DFT results

## PbZnF$_6$ in R-3, rhombohedral, conduction-band electrons
HSE06 + spin-orbit coupling results
maximum power factor divided by relaxation time at 300 K: 3.3 ×10¹⁰ W/(m K² s)
maximum power factor divided by relaxation time at 600 K: 9.0 ×10¹⁰ W/(m K² s)
maximum power factor divided by relaxation time at 900 K: 16 ×10¹⁰ W/(m K² s)

## BaC$_2$ in C2/c, monoclinic, conduction-band electrons
r2SCAN + spin-orbit coupling results
maximum power factor divided by relaxation time at 300 K: 4.0 ×10¹⁰ W/(m K² s)
maximum power factor divided by relaxation time at 600 K: 11 ×10¹⁰ W/(m K² s)
maximum power factor divided by relaxation time at 900 K: 22 ×10¹⁰ W/(m K² s)

## Li$_6$UO$_6$ in R-3m, rhombohedral, p-type carriers
HSE06 + spin-orbit coupling results
largest ratio of power factor to scattering time at 300 K with a thermopower of at least 100 μV/K in magnitude: 7.4 ×10¹⁰ W/(m K² s)

## SrSn$_2$As$_2$ in R-3m, rhombohedral, p-type carriers
r2SCAN + spin-orbit coupling results
remark: The undoped crystal's own electrons and holes change the coefficient by 10 μV/K or more up to 10¹⁹ per cm³ at 300 K, up to 10²⁰ at 600 K and up to 10²⁰ at 900 K, and the second set's often at heavier doping and lower temperature too. Those values, of which some even have their sign reversed, hang on the gap, and on giving electrons and holes the same relaxation time. r2SCAN usually makes a gap too narrow. HSE06 gives these bands a gap of 0.03 eV
largest ratio of power factor to scattering time at 300 K with a thermopower of at least 100 μV/K in magnitude: 4.7 ×10¹⁰ W/(m K² s)
largest ratio of power factor to scattering time at 900 K with a thermopower of at least 100 μV/K in magnitude: 24 ×10¹⁰ W/(m K² s)

## pyrochlore-type La$_2$Zr$_2$O$_7$, conduction-band electrons
r2SCAN + spin-orbit coupling results
largest ratio of power factor to scattering time at 300 K with a thermopower of at least 100 μV/K in magnitude: 4.0 ×10¹⁰ W/(m K² s)

## Ba3Sc2MoO9 in P-3m1, electrons
HSE06 + spin-orbit coupling results
maximum power factor divided by relaxation time at 300 K: 29 ×10¹⁰ W/(m K² s)
maximum power factor divided by relaxation time at 600 K: 45 ×10¹⁰ W/(m K² s)
maximum power factor divided by relaxation time at 900 K: 50 ×10¹⁰ W/(m K² s)

## Ca2LaSbO6 in P21/c, electrons
HSE06 + spin-orbit coupling results
largest ratio of power factor to scattering time at 300 K with a thermopower of at least 100 μV/K in magnitude: 4.6 ×10¹⁰ W/(m K² s)

## C$_4$H$_8$Cl$_2$GeO$_2$ in C2/c, monoclinic, p-type carriers
r2SCAN + spin-orbit coupling results
maximum power factor divided by relaxation time at 300 K: 14 ×10¹⁰ W/(m K² s)
maximum power factor divided by relaxation time at 600 K: 23 ×10¹⁰ W/(m K² s)
maximum power factor divided by relaxation time at 900 K: 25 ×10¹⁰ W/(m K² s)